DFT (r2SCAN) gives ScAg3Zn4 (space group P4/mmm) a conventional cell volume of 129.6 Å³ and a number of formula units Z of 1.
DFT (PBEsol) gives Mg2TaN3 (space group C2/c) a conventional cell volume of 292.9 Å³ and a number of atoms in the cell of 24.
DFT (PBEsol) predicts that Cu2TlAlSe4 (space group C2) has a conventional cell volume of 371.1 Å³ and a number of formula units Z of 2.
DFT (r2SCAN) predicts that LaBi₂TaO₇ (space group Imma, no. 74) has a conventional cell volume of 658.7 Å³, a number of formula units Z of 4 and a volume per atom of 14.97 Å³.
PET-OMat-S (machine-learned potential) gives HfSe₂ (space group Fddd, no. 70) a conventional cell volume of 1895 Å³, a number of atoms in the cell of 72 and a volume per atom of 26.32 Å³.
r²SCAN+rVV10 gives Na₂NiTi₅O₁₂ (space group Pm, no. 6) a conventional cell volume of 249.0 Å³ and a number of atoms in the cell of 20.
HSE12+SOC gives LaPdZnGa2 (space group I-4m2) a conventional cell volume (Z = 2) of 198.1 Å³.
DFT (r2SCAN) predicts that MgCdC2N4 (space group R-3m) has a conventional cell volume (hexagonal axes) of 289.9 Å³, a number of formula units Z of 3 and a volume per atom of 12.08 Å³.
DFT (PBEsol) predicts that NdMg5Ni (space group Cmcm) has a conventional cell volume of 600.9 Å³ and a number of formula units Z of 4.
rVV10 gives Ag3Ga3S3Te2Se (space group P31m) a conventional cell volume of 296.9 Å³, a number of atoms in the cell of 12 and a volume per atom of 24.75 Å³.
DFT (r2SCAN) gives Ta₂Co₃P (space group P6₃/mmc, no. 194) a conventional cell volume (12 atoms) of 146.9 Å³ and a volume per atom of 12.24 Å³.
DFT (LDA) predicts that MoHfP₂ (space group P3̄m1, no. 164) has a conventional cell volume (4 atoms) of 61.27 Å³.
PET-OMat-S+D3(BJ) (machine-learned potential) gives AlGa₂As₂Sb (space group P1, no. 1) a conventional cell volume (12 atoms) of 297.5 Å³.
DFT (r2SCAN) predicts that LaMg₁₅ (space group P6̄m2, no. 187) has a conventional cell volume of 386.1 Å³ and a number of formula units Z of 1.
DFT (r2SCAN) predicts that BePb2SnTe4 (space group P2/m) has a conventional cell volume of 242.6 Å³ and a number of formula units Z of 1.
DFT (LDA) gives Cu₂HgSnS₂Te₂ (space group Fmm2, no. 42) a conventional cell volume of 782.1 Å³ and a number of atoms in the cell of 32.
DFT (r2SCAN) gives La₃CuAu₃ (space group Imm2, no. 44) a conventional cell volume (14 atoms) of 361.5 Å³.
r²SCAN+rVV10 predicts that BAsO₄ (space group Cc, no. 9) has a conventional cell volume of 276.2 Å³ and a number of formula units Z of 4.
DFT (r2SCAN) predicts that NiMoO(PO₄) (space group C2/c, no. 15) has a conventional cell volume of 367.0 Å³ and a number of atoms in the cell of 32.
HSEsol predicts that TaNb2MoC4 (space group Cm) has a conventional cell volume of 170.8 Å³ and a number of atoms in the cell of 16.
DFT (r2SCAN) gives LiScZr₁₁O₂₃ (space group P1, no. 1) a conventional cell volume (36 atoms) of 425.5 Å³.
r²SCAN+rVV10 gives Cs₂Sn₂S₅ (space group C2/c, no. 15) a conventional cell volume of 1105 Å³ and a number of formula units Z of 4.
hybrid DFT (HSE06) predicts that NiAs-type PtSn has a conventional cell volume (Z = 2) of 80.64 Å³.
DFT (PBEsol) predicts that Ga₅AlPBi₅ (space group P3m1, no. 156) has a conventional cell volume (12 atoms) of 356.4 Å³.
GFN1-xTB (tight binding) predicts that TiC (space group P6₃mc, no. 186) has a conventional cell volume of 127.2 Å³ and a number of formula units Z of 6.
SevenNet-l3i5 (machine-learned potential) predicts that AuBiTe₄ (space group P2/m, no. 10) has a conventional cell volume (6 atoms) of 198.4 Å³.
DFT (r2SCAN) predicts that Mo₂FeB₂ (space group P4/mbm, no. 127) has a conventional cell volume (Z = 2) of 105.2 Å³ and a volume per atom of 10.52 Å³.
DFT (r2SCAN) predicts that Cu₂HgPbTe₄ (space group I4̄2m, no. 121) has a conventional cell volume of 498.4 Å³, a number of formula units Z of 2 and a volume per atom of 31.15 Å³.
DFT (PBEsol) gives Al3P2As (space group Imm2) a conventional cell volume of 254.9 Å³ and a number of atoms in the cell of 12.
r²SCAN+U predicts that Na₂CaNiF₆ (space group P2₁/c, no. 14) has a conventional cell volume of 253.8 Å³ and a number of atoms in the cell of 20.
r²SCAN+rVV10 predicts that Cr₃Ni (space group Pm3̄n, no. 223) has a conventional cell volume (Z = 2) of 87.44 Å³.
HISS+SOC gives SnSi₃CGe₃ (space group Pmm2, no. 25) a conventional cell volume of 154.7 Å³, a number of atoms in the cell of 8 and a volume per atom of 19.34 Å³.